Ni6GeB2 (Immm, #71); r2SCAN; Re εr at 633 nm wavelength: -5.9; optical dielectric constant (imaginary part, 633 nm): 20
Ca2IrIn8 (P4/mmm, #123); r2SCAN; Re εr at 633 nm wavelength: -17; optical dielectric constant (imaginary part, 633 nm): 25
TmPd2Si (Pnma); r2SCAN; Re εr at 633 nm wavelength: 4.1; optical dielectric constant (imaginary part, 633 nm): 22
CaIrSi (P4/nmm, #129); r2SCAN; Re εr at 633 nm wavelength: 1.2; optical dielectric constant (imaginary part, 633 nm): 14
CaGa6 (P4/mmm); r2SCAN; Re εr at 633 nm wavelength: -1.1; optical dielectric constant (imaginary part, 633 nm): 35
Lu4Ir7Ge6 (Im-3m); r2SCAN; Re εr at 633 nm wavelength: 20; optical dielectric constant (imaginary part, 633 nm): 16
Ca2PdPt3Ge4 (P-4m2, #115); r2SCAN; Re εr at 633 nm wavelength: -12; optical dielectric constant (imaginary part, 633 nm): 13
MgNbB4 (Immm, #71); r2SCAN; Re εr at 633 nm wavelength: 1.2; optical dielectric constant (imaginary part, 633 nm): 16